Computed values

KAgMoCl6 (P-31c) was studied in r²SCAN+U+rVV10, where its number of 3p electrons per potassium atom in filled states equals 6.0, its VBM-referenced center of mass of the occupied K 3p partial DOS equals -12.24 eV, its number of 4d electrons per silver atom in filled states equals 9.9, its VBM-referenced center of mass of the occupied Ag 4d partial DOS equals -1.66 eV, its number of 4d electrons per molybdenum atom in filled states equals 4.4 and its number of 3p electrons per chlorine atom in filled states equals 5.5.

Ba2Ga3SiZn4 (P-4m2, tetragonal) was studied in r2SCAN meta-GGA, where its number of 5p electrons per barium atom in filled states equals 6.0, its E_F-referenced center of mass of the occupied Ba 5p partial DOS equals -13.24 eV, its number of 3d electrons per zinc atom in filled states equals 10, its E_F-referenced center of mass of the occupied Zn 3d partial DOS equals -7.29 eV, its number of 4s electrons per gallium atom in filled states equals 1.6 and its E_F-referenced center of mass of the occupied Ga 4s partial DOS equals -5.93 eV.